The (001) facet of C8HN4O2Rb [P2_1/c, #14] (outermost layer N, subsurface C, from the bulk band edges) was studied in r2SCAN+rVV10, where its surface ionization energy equals 6.70 eV. The (110) surface of Zn2Ge3O8 [C2/m] (ending in O over O and Zn, from the bulk band edges) was studied in DFT-HSE06, where its surface ionization energy equals 8.65 eV. Within DFT-HSE06, the (100) facet of Ba2GaSbS5 [Pnma, #62] (outermost layer S, subsurface Sb, from the bulk band edges) is found to have a surface ionization energy of 6.49 eV. Within DFT-HSE06, the (001) facet of gillespite II (BaFeSi4O10) (outermost layer Ba, subsurface 2 O, from the bulk band edges) is found to have a surface ionization energy of 3.54 eV. The (1-20) facet of C2H10Ga2Ge4N2O12 [P-1, #2] (outermost layer 2 O, subsurface 2 H, from the bulk band edges) was studied in r2SCAN+rVV10, where its surface ionization energy equals 7.65 eV. Within DFT-r2SCAN, the (100) facet of BaCu2O2 [I4_1/amd, #141] is found to have a surface ionization energy of 3.41 eV. Within DFT-r2SCAN, the (010) facet of LaAuS2 [C2/m, #12] (6.9 Å film) is found to have a surface ionization energy of 4.92 eV. Within r2SCAN+rVV10, the (111) surface of ZnIr2Se4 [Fd-3m] is found to have a surface ionization energy of 4.86 eV. Within sX-LDA, the (10-10) facet of K2Mg2Si2O7 [P-31m, #162] (13.2 Å film) is found to have a surface ionization energy of 5.29 eV. A nanosheet of PtPd2Te3Se3 was studied in DFT-HSE06 (remark: doubtful), where its ionization potential equals 4.98 eV. Within DFT-r2SCAN, the (110) facet of Mg2ZnSe2S [Cmc2_1, #36] is found to have a surface ionization energy of 6.50 eV. The (10-14) facet of NaSmTe2 [R-3m, #166] was studied in r2SCAN+rVV10 (remark: 4f levels left out), where its surface ionization energy equals 5.09 eV. Within DFT-HSE06, the (001) facet of Mg7NiO8 [P4/mmm, #123] (outermost layer Mg2O2, subsurface Mg2O2 and Mg2O2, from the bulk band edges) is found to have a surface ionization energy of 5.66 eV. Within DFT-r2SCAN, the (001) facet of Bi3VO7 [P-1, #2] (outermost layer Bi, subsurface O, from the bulk band edges) is found to have a surface ionization energy of 6.15 eV. The (110) facet of perovskite CuSeO3 (outermost layer O, subsurface Se, O, O and 2 Cu, from the bulk band edges) was studied in DFT-r2SCAN, where its surface ionization energy equals 6.72 eV. Within WC, the (11-20) facet of YZrHCl [R3m, #160] (7.0 Å film) is found to have a surface ionization energy of 2.90 eV. Within DFT-r2SCAN, the (001) facet of Rb2TaNiSe4 [Fddd, #70] is found to have a surface ionization energy of 3.85 eV. The (023) facet of GeNTe [C2/m, #12] (outermost layer N, subsurface N, N, half a plane of Te and N, from the bulk band edges) was studied in r2SCAN+rVV10, where its surface ionization energy equals 4.25 eV. Within DFT-r2SCAN, the (110) facet of Li2EuGeS4 [I-42m, #121] (outermost layer half a plane of Li, subsurface S, from the bulk band edges) is found to have a surface ionization energy of 3.32 eV. A nanosheet of Hf3TiS8 (+1.5% biaxial strain in its plane) was studied in DFT-HSE06, where its ionization potential equals 7.00 eV. Within DFT-HSE06, the (100) facet of GaP3O9 [P2_1/c, #14] (outermost layer 2 O, subsurface Ga, from the bulk band edges) is found to have a surface ionization energy of 9.40 eV. The (10-2) facet of Ag2F5 [P-1, #2] (outermost layer F, subsurface F and F, from the bulk band edges) was studied in DFT-HSE06, where its surface ionization energy equals 9.36 eV. The (10-10) facet of Cd3S2Se [P6_3mc, #186] (3.6 Å film) was studied in DFT-HSE06, where its surface ionization energy equals 6.18 eV. Within DFT (LDA), the (010) facet of Sc3BiS6 [P2_1/m, #11] (7.5 Å film) is found to have a surface ionization energy of 5.78 eV. The (20-1) surface of Zn3Al2S6 [C2] was studied in DFT-r2SCAN, where its surface ionization energy equals 6.05 eV. Within DFT-HSE06, the (101) facet of inverse spinel Zn2SnO4 [Imma, #74] (outermost layer half a plane of Zn, subsurface Zn and 4 O, from the bulk band edges) is found to have a surface ionization energy of 5.96 eV. Measurements on Zn2SnO4 (Fd-3m) find a surface ionisation energy of 7.94 eV. The (001) facet of CdZnS2 [P-4m2, #115] (outermost layer half a plane of Cd, subsurface S, from the bulk band edges) was studied in DFT-r2SCAN, where its surface ionization energy equals 5.54 eV. Within r2SCAN+U, the (10-10) facet of Zn2Mo3O8 [P6_3mc, #186] is found to have a surface ionization energy of 4.69 eV. In the lab, Zn2Mo3O8 (P63mc) shows a surface ionisation energy of 6.3 eV (polycrystalline film, UPS). Within DFT-HSE06, the (130) facet of kononovite (NaMg(SO4)F) (outermost layer 2 O, subsurface OF, from the bulk band edges) is found to have a surface ionization energy of 8.68 eV. Within r2SCAN+U, the (110) facet of Rb2NiO2 [I4/mmm, #139] is found to have a surface ionization energy of 4.41 eV. The (100) surface of DyNiBi [F-43m] (ending in Ni over DyBi, from the bulk band edges) was studied in DFT-HSE06 (remark: 4f levels left out), where its surface ionization energy equals 3.71 eV. Within DFT-r2SCAN, the (10-10) facet of LiTaO2 [P6_3/mmc, #194] (outermost layer Ta (out of TaO2), subsurface 2 O (out of TaO2) and 2 Li, from the bulk band edges) is found to have a surface ionization energy of 4.00 eV.